At the r2SCAN level, AlNbO4 (C2/m) shows a rigidity modulus of 121 GPa and a modulus of elasticity of 306 GPa. Experimentally, MgScO(BO3) (Pnma) has a density of 3.325 g/cm³ (warwickite, X-ray diffraction). According to r2SCAN, warwickite-type MgScO(BO3) has a rigidity modulus of 72.0 GPa, a modulus of elasticity of 186 GPa, a lateral contraction ratio ν of 0.29, a ρ of 3.35 g/cm³, a bulk modulus under hydrostatic loading of 144 GPa and an A_U of 0.72. At the r2SCAN+rVV10 level, Y4GeTe2Se (P2/m) shows a rigidity modulus of 44.4 GPa, a modulus of elasticity of 110 GPa, a lateral contraction ratio ν of 0.24, a ρ of 5.91 g/cm³, a bulk modulus under hydrostatic loading of 71.0 GPa and an A_U of 1.1. At the r2SCAN level, V2MnB2 (Immm) shows a rigidity modulus of 188 GPa, a modulus of elasticity of 439 GPa, a lateral contraction ratio ν of 0.17, a ρ of 6.20 g/cm³, a bulk modulus under hydrostatic loading of 218 GPa and an A_U of 0.33. At the r2SCAN level, Y3Ru3Ga (Cmcm) shows a rigidity modulus of 37 GPa and a modulus of elasticity of 99 GPa. According to r2SCAN+rVV10, CsK5Mg6F18 (C2/m) has a rigidity modulus of 51 GPa and a modulus of elasticity of 126 GPa. According to r2SCAN, CaPd4In6 (I-42m) has a rigidity modulus of 30.0 GPa, a modulus of elasticity of 80.5 GPa, a lateral contraction ratio ν of 0.34, a ρ of 7.88 g/cm³, a bulk modulus under hydrostatic loading of 85.4 GPa and an A_U of 0.22. According to PBEsol, Ir4BeZn2Ga (P4/mmm) has a rigidity modulus of 103 GPa and a modulus of elasticity of 271 GPa. At the r2SCAN level, CoZnGe (P4/nmm) shows a rigidity modulus of 60.6 GPa, a modulus of elasticity of 158 GPa, a lateral contraction ratio ν of 0.30, a ρ of 7.96 g/cm³, a bulk modulus under hydrostatic loading of 133 GPa and an A_U of 0.46. At the r2SCAN level, Ag2ZnF8 (P2_1/c) shows a rigidity modulus of 16.9 GPa, a modulus of elasticity of 43.5 GPa, a lateral contraction ratio ν of 0.29, a ρ of 4.88 g/cm³, a bulk modulus under hydrostatic loading of 32.3 GPa and an A_U of 2.7. At the r2SCAN level, LiGeNbO5 (Pnma) shows a rigidity modulus of 50.6 GPa, a modulus of elasticity of 131 GPa, a lateral contraction ratio ν of 0.29, a ρ of 4.28 g/cm³, a bulk modulus under hydrostatic loading of 102 GPa and an A_U of 0.51. According to r2SCAN, Y2Ni2Cu (C2/c) has a rigidity modulus of 23.3 GPa, a modulus of elasticity of 64.6 GPa, a lateral contraction ratio ν of 0.39, a ρ of 6.70 g/cm³, a bulk modulus under hydrostatic loading of 93.3 GPa and an A_U of 0.94. At the r2SCAN+U level, La4Cu3WO12 (P6_3/mmc) shows a rigidity modulus of 47 GPa and a modulus of elasticity of 125 GPa. According to r2SCAN, La2Pd3AuGa4 (P-4m2) has a rigidity modulus of 18.1 GPa, a modulus of elasticity of 51.4 GPa, a lateral contraction ratio ν of 0.42, a ρ of 8.94 g/cm³, a bulk modulus under hydrostatic loading of 106 GPa and an A_U of 6.8. According to r2SCAN, LaAgP4O12 (P2_1/c) has a rigidity modulus of 29.3 GPa, a modulus of elasticity of 73.5 GPa, a lateral contraction ratio ν of 0.25, a ρ of 3.83 g/cm³, a bulk modulus under hydrostatic loading of 48.7 GPa and an A_U of 0.32. According to r2SCAN, Pt9In2Sn (P4/mmm) has a rigidity modulus of 71.1 GPa, a modulus of elasticity of 193 GPa, a lateral contraction ratio ν of 0.35, a ρ of 18 g/cm³, a bulk modulus under hydrostatic loading of 220 GPa and an A_U of 0.14. According to r2SCAN+rVV10, C2H4AgN5O5 (Cc) has a rigidity modulus of 9.3 GPa, a modulus of elasticity of 25.2 GPa, a lateral contraction ratio ν of 0.35, a ρ of 2.88 g/cm³, a bulk modulus under hydrostatic loading of 24.9 GPa and an A_U of 2.6. At the r2SCAN level, Cs3Pd2 (R-3) shows a rigidity modulus of 3 GPa and a modulus of elasticity of 8 GPa. At the r2SCAN level, Sc3IrGa2Al3 (P-62m) shows a rigidity modulus of 78.8 GPa, a modulus of elasticity of 191 GPa, a lateral contraction ratio ν of 0.21, a ρ of 5.75 g/cm³, a bulk modulus under hydrostatic loading of 110 GPa and an A_U of 0.16. At the r2SCAN level, SrPt2Si2 (P4/nmm) shows a rigidity modulus of 43.4 GPa, a modulus of elasticity of 117 GPa, a lateral contraction ratio ν of 0.34, a ρ of 9.68 g/cm³, a bulk modulus under hydrostatic loading of 125 GPa and an A_U of 1.7. According to r2SCAN, Ba8IrPdPt2 (Cmmm) has a rigidity modulus of 11.2 GPa, a modulus of elasticity of 29.3 GPa, a lateral contraction ratio ν of 0.30, a ρ of 5.73 g/cm³, a bulk modulus under hydrostatic loading of 24.8 GPa and an A_U of 0.18. At the r2SCAN level, Y2CoNi (I4_1md) shows a rigidity modulus of 26 GPa and a modulus of elasticity of 69 GPa. According to r2SCAN, Pt7Al2Sn (I4/mmm) has a rigidity modulus of 61.2 GPa, a modulus of elasticity of 167 GPa, a lateral contraction ratio ν of 0.36, a ρ of 15.8 g/cm³, a bulk modulus under hydrostatic loading of 199 GPa and an A_U of 0.20. At the r2SCAN+rVV10 level, PdPtBi4 (P2_1/c) shows a rigidity modulus of 26.0 GPa, a modulus of elasticity of 71.0 GPa, a lateral contraction ratio ν of 0.37, a ρ of 12.4 g/cm³, a bulk modulus under hydrostatic loading of 90.0 GPa and an A_U of 0.52. At the r2SCAN level, Pa6GaSi (Fm-3m) shows a rigidity modulus of 50 GPa and a modulus of elasticity of 131 GPa. At the r2SCAN level, Ca2CuGe2Si (Fmmm) shows a rigidity modulus of 50.4 GPa, a modulus of elasticity of 121 GPa, a lateral contraction ratio ν of 0.20, a ρ of 4.18 g/cm³, a bulk modulus under hydrostatic loading of 62.7 GPa and an A_U of 0.75. At the r2SCAN level, MnNi3Al4 (P4/mmm) shows a rigidity modulus of 80.0 GPa, a modulus of elasticity of 201 GPa, a lateral contraction ratio ν of 0.26, a ρ of 5.75 g/cm³, a bulk modulus under hydrostatic loading of 138 GPa and an A_U of 2.0. At the r2SCAN+rVV10 level, C5H6Br2S5 (P-1) shows a rigidity modulus of 5.6 GPa, a modulus of elasticity of 14.2 GPa, a lateral contraction ratio ν of 0.27, a ρ of 2.29 g/cm³, a bulk modulus under hydrostatic loading of 9.6 GPa and an A_U of 4.4. According to r2SCAN, BaPF (Cmcm) has a rigidity modulus of 26.7 GPa, a modulus of elasticity of 68.0 GPa, a lateral contraction ratio ν of 0.27, a ρ of 4.62 g/cm³, a bulk modulus under hydrostatic loading of 49.7 GPa and an A_U of 0.36. At the r2SCAN level, KScHBP2O9 (P-1) shows a rigidity modulus of 33.3 GPa, a modulus of elasticity of 83.7 GPa, a lateral contraction ratio ν of 0.26, a ρ of 2.79 g/cm³, a bulk modulus under hydrostatic loading of 53.9 GPa and an A_U of 1.2. According to r2SCAN, LaMg2NiAl (P4/mmm) has a rigidity modulus of 44.5 GPa, a modulus of elasticity of 108 GPa, a lateral contraction ratio ν of 0.21, a ρ of 4.22 g/cm³, a bulk modulus under hydrostatic loading of 62.1 GPa and an A_U of 0.92. At the r2SCAN level, LiB2C5N (Pnma) shows a rigidity modulus of 97 GPa and a modulus of elasticity of 234 GPa.